{"compound": "RbLiTlF5 (rubidium lithium thallium fluoride)", "space_group": "C2/c, monoclinic", "method": "hybrid DFT (HSE06)", "calculated direct band gap [eV]": 5.20, "calculated band gap with SOC [eV]": 5.18, "calculated minimum vertical band gap in the presence of SOC [eV]": 5.18}